DFT results

Q: What does WC give for tetragonal BCr2?
A: The conventional cell volume is 110.1 Å³ and the number of formula units Z is 4.

Q: What does r2SCAN+rVV10 give for Cl5FIn2Zr (space group I4mm)?
A: The volume of the unit cell (Z = 2) is 470.9 Å³.

Q: What does LDA give for AlLu (space group Pm-3m)?
A: The unit cell volume (Z = 1) is 40.25 Å³ and the volume per atom is 20.13 Å³.

Task: estimate the r2SCAN+D3(BJ) result for MoS3Se5W2Zr (space group Pm).
Answer: unit cell volume 246.6 Å³ and number of atoms in the cell 12

Task: estimate the r²SCAN result for Cu2Ga9La3 (space group Immm).
Answer: cell volume 548.8 Å³ and number of atoms in the cell 28

Q: What does BLYP give for BFe14Y2 (space group P42/mnm)?
A: The cell volume V (Z = 4) is 938.4 Å³.

Q: What does r²SCAN give for Ba2CaRhO6 (space group Fm-3m)?
A: The unit cell volume (40 atoms) is 581.2 Å³.

Task: estimate the r²SCAN result for La2CCl (space group R-3m).
Answer: unit-cell volume (hexagonal axes, 12 atoms) 284.2 Å³